Computed values

Within SevenNet-0 (machine-learned potential), B2 YCu is found to have a unit cell volume of 42.07 Å³ and a number of atoms in the cell of 2.